Simulation summary

In3 Te1 (10-14) surface (R-3m, #166) / r2SCAN+rVV10 / surface energy per unit area 0.40 J/m2
Ge1 Ir1 Mn1 Mo1 (F-43m, #216) / rSCAN (remark: doubtful) / theoretical energy gap 0.00 eV
Pr3 Sn5 (Cmcm, #63) / r²SCAN / imaginary part of the interband dielectric function at 0.5 eV 64 / imaginary part of the interband dielectric function at 0.75 eV 43 / imaginary part of the interband dielectric function at 1 eV 34 / imaginary part of the interband dielectric function at 1.25 eV 33 / imaginary part of the interband dielectric function at 1.5 eV 29 / imaginary part of the interband dielectric function at 2 eV 24
Mg2 Sn1 Zr1 (P4/mmm, #123) / r²SCAN / wavelength of the reflectance dip 410 nm / reflectivity at the dip wavelength 43 %